PBEsol+DMFT run on NiIrCo2 [F222] finished: γ = 33.876 mJ/(mol K²)